We ran r²SCAN on Cs2Pd2Hg (R-3m) and found that its volume of the conventional unit cell (hexagonal axes) is 644.0 Å³ and its number of atoms in the cell is 15.
We ran r²SCAN+rVV10 on Ra₂LaAg₅S₆ (C2/m) and found that its volume of the conventional unit cell (Z = 2) is 675.9 Å³.
When RbHf₂Cl₆ (P3̄1m) is calculated with PBEsol, the cell volume (Z = 1) is 251.2 Å³.
When LaPtGa₂ (Cmcm) is calculated with r²SCAN, the volume of the unit cell (16 atoms) is 330.4 Å³.
When Au₂Ge (Fm3̄m) is calculated with BLYP, the unit cell volume (Z = 4) is 265.5 Å³.
We ran r²SCAN+rVV10 on NaSc₂Ta₂N₅ (R3̄m) and found that its volume of the unit cell (hexagonal axes) is 337.2 Å³ and its number of formula units Z is 3.
We ran PBEsol on ZnInAlSeTe₃ (P1) and found that its volume of the unit cell (7 atoms) is 207.8 Å³.
We ran revTPSS on witherite (barium carbonate) and found that its volume of the unit cell (Z = 4) is 308.4 Å³ and its volume per atom is 15.42 Å³.